Simulation summary

Task: estimate the PBEsol result for In4NAs2Bi [P3m1].
Answer: cell volume V 213.6 Å³ and number of formula units Z 1

Task: estimate the r2SCAN+rVV10 result for HgZnAsI [Pna21].
Answer: volume of the conventional unit cell (Z = 4) 485.4 Å³

Q: What does PBEsol give for L12 FePd3 [Pm-3m]?
A: The conventional cell volume (4 atoms) is 56.02 Å³.

Task: estimate the PBEsol result for SnRuAs2 [No. 160].
Answer: unit cell volume (hexagonal axes) 283.8 Å³ and number of atoms in the cell 12

Task: estimate the r2SCAN+rVV10 result for CsSrSb [No. 129].
Answer: volume of the unit cell 283.0 Å³, number of formula units Z 2 and volume per atom 47.16 Å³

Task: estimate the PBEsol result for IrRhAgGa [F-43m].
Answer: volume of the unit cell 230.7 Å³ and number of atoms in the cell 16

Q: What does r2SCAN give for YNiGaAl3 [No. 63]?
A: The conventional cell volume (24 atoms) is 406.8 Å³ and the volume per atom is 16.95 Å³.

Task: estimate the r2SCAN result for B19 TiPd.
Answer: unit cell volume (Z = 2) 62.12 Å³